Simulation summary

[evGW0@r²SCAN] CdMgTeS (Pm), +1.8% shear strain between [001] and [010]: calculated band gap = 2.36 eV